Simulation summary

Formula & Space group & Theory & Result \\
\hline
gamma-copper(I) iodide & F-43m & PET-MAD-S 1.6 (machine-learned potential) & unit-cell volume 217.2 Å³; number of atoms in the cell 8 \\
ThCo2Sn2 & P4/nmm & r²SCAN & cell volume (10 atoms) 199.5 Å³ \\
Ba2Ca2Sb2O & I4/mmm & r²SCAN+rVV10 & unit cell volume 420.3 Å³; number of atoms in the cell 14; volume per atom 30.02 Å³ \\
SrW6O18 & P6/mmm & GGA-PBEsol & unit cell volume 362.2 Å³; number of formula units Z 1; volume per atom 14.49 Å³ \\
La3Ta2N6 & I4/mmm & GGA-PBEsol & cell volume 326.8 Å³; number of formula units Z 2 \\
zero-dimensional perovskite Cs4PbBr6 & R-3c & GGA-PBEsol & volume of the unit cell (hexagonal axes, 66 atoms) 2745 Å³; volume per atom 41.59 Å³ \\
GeBi4Te7 & P-3m1 & LDA & unit cell volume (12 atoms) 382.7 Å³ \\
TlCr2F7 & C2/m & r²SCAN+rVV10 & unit cell volume 582.4 Å³; number of formula units Z 4 \\
Mg3Si2GeN6 & P31m & PET-OMAD-S (machine-learned potential) & volume of the unit cell (12 atoms) 134.9 Å³ \\
SnZnSSe & R3m & LDA & cell volume V (hexagonal axes) 291.3 Å³; number of formula units Z 3; volume per atom 24.27 Å³ \\
aluminum monoxycarbide (Al2CO) & P-4m2 & AM05 & volume of the unit cell 44.51 Å³; number of formula units Z 1; volume per atom 11.13 Å³ \\
Zr3InN4 & Pm-3m & PET-MAD-S 1.6 (machine-learned potential) & cell volume V (Z = 1) 98.65 Å³; volume per atom 12.33 Å³ \\